Calculations on In4SnSe4 in Pa-3 with r²SCAN+rVV10 (remark: without LO-TO splitting) yield a highest-frequency Γ mode without LO–TO splitting of 220 cm-1.
With r2SCAN meta-GGA, we obtain for cubic caesium perchlorate in F-43m, No. 216 (remark: without LO-TO splitting) a highest-frequency Γ mode without LO–TO splitting of 1101 cm-1.
Calculations on AgSbS in Pnma, No. 62 with SevenNet-l3i5 (machine-learned potential) (remark: without LO-TO splitting) yield a highest-frequency Γ mode without LO–TO splitting of 323 cm-1.
With DFT (PBEsol), we obtain for Cu3IrTa4 in Pmmm, No. 47 (remark: without LO-TO splitting) a highest-frequency Γ mode without LO–TO splitting of 213 cm-1.
Calculations on Ge5SSe2Te2 in R3m, No. 160 with PET-OMAD-S (machine-learned potential) (remark: without LO-TO splitting) yield a highest-frequency Γ mode without LO–TO splitting of 233 cm-1.
Calculations on Ti4RhPd in P4/mmm (-3% biaxial strain in the (001) plane) with HSE06 hybrid DFT (remark: without LO-TO splitting) yield a highest-frequency Γ mode without LO–TO splitting of 344 cm-1.
Calculations on In5Ga2As3Sb4 in R3m with r2SCAN meta-GGA (remark: without LO-TO splitting) yield a highest-frequency Γ mode without LO–TO splitting of 243 cm-1.
With HSE06 hybrid DFT, we obtain for InCu4Mg in F-43m, No. 216 (remark: without LO-TO splitting) a highest-frequency Γ mode without LO–TO splitting of 288 cm-1.
Calculations on K2ZnBr4 in P21/m with r²SCAN+rVV10 (remark: has imaginary modes; without LO-TO splitting) yield a highest-frequency Γ mode without LO–TO splitting of 227 cm-1.
With EAM (force field), we obtain for Al2Ag2Mg in C2/m, No. 12 (+2.4% isotropic strain within the (001) plane) (remark: doubtful: it relaxed to a cell whose proportions differ from the given one's by over 8%; without LO-TO splitting) a highest-frequency Γ mode without LO–TO splitting of 230 cm-1.
With r2SCAN meta-GGA, we obtain for InSc3GaN5 in Imm2, No. 44 (remark: without LO-TO splitting) a highest-frequency Γ mode without LO–TO splitting of 661 cm-1.
Calculations on ZrTiSnS6 in R3 with rVV10 (remark: without LO-TO splitting) yield a highest-frequency Γ mode without LO–TO splitting of 326 cm-1.